CrMn2S3 (C2/m) by HSE06 (remark: another spin order may be lower) => total magnetic moment 1.00 μB/formula unit
Mo1 S2 Se2 V1 (P-6m2) by HSE06 => net moment per formula unit 1.03 μB
Ge5 Mn1 O14 Sr3 (P321) by PBE+U (remark: another spin order may be lower) => total magnetic moment 4.99 μB/formula unit
F2 Li3 Mn1 O8 P2 V1 (P-1) by r²SCAN+U => magnetic moment 0.00 μB/formula unit
Li2 Mn1 Se4 Si1 (Pmn21) by r2SCAN => total magnetic moment 0.00 μB/formula unit
Cd3 Fe1 Ir2 (P4/mmm) by r²SCAN+SOC (remark: not the ground state) => net moment per formula unit 3.28 μB
Rb2AuP (Cmcm) by PBE => magnetic moment 0.00 μB per formula unit
Gd3 O6 Y1 (R-3) by r2SCAN => net magnetic moment 0.00 μB per formula unit
CaFeIrGe2 (I-4m2) by PBEsol+SOC (remark: other calculations of this phase find no net moment) => magnetic moment 0.81 μB/formula unit
F6 K3 Lu1 (P21/c) by r2SCAN => total spin moment 0.00 μB per formula unit
Be2 Ni1 (Pnma) by r2SCAN => total magnetic moment 0.00 μB/formula unit
ZrNbCoSi2 (I-4m2) by LDA (remark: another spin order may be lower) => net moment per formula unit 1.26 μB